{"compound": "Sr3GeO5", "space_group": "P4/ncc", "method": "r2SCAN", "unit cell volume (36 atoms) [Å³]": 556.2, "volume per atom [Å³]": 15.45}